r2SCAN+rVV10 run on HfZrO₄(001) (P2₁)/Cu(100) (Fm3̄m) (remark: this method missed its lab check) finished: static εzz of the film (z along the normal) = 19.8
r2SCAN+rVV10 run on P4/nmm LaOCl(001) on Fm-3m Ir(100) (remark: this method missed its lab check) finished: static εzz of the film (z along the normal) = 10.5